DFT results

| compound | symmetry | system | method | surface formation energy [J m-2] |
|---|---|---|---|---|
| Ti4O | Pmmm | (100) surface | r²SCAN | 1.93 |
| Ca16HfGe15O48 | P-1, no. 2 | (1-10) facet | r²SCAN | 1.35 |